Calculated properties

With r2SCAN, we obtain for HfZrB2 [P4/mmm] a cell volume V of 57.64 Å³ and a number of formula units Z of 1. Calculations on MgSbSe2I [C2/m] with HSE06 yield a cell volume of 566.5 Å³, a number of atoms in the cell of 20 and a volume per atom of 28.33 Å³.